Computed values

Formula & Symmetry & Theory & Colour CIELAB (L*) & Colour CIELAB (a*) & Colour CIELAB (b*) & Colour CIELAB (C*) \\
\hline
W2Ni5Ir2 & P-1, triclinic & DFT-r2SCAN & 82 & 1 & -1 & 1 \\
Pd7P2Te & I4/mmm, tetragonal & DFT-r2SCAN & 74 & 2 & 1 & 2 \\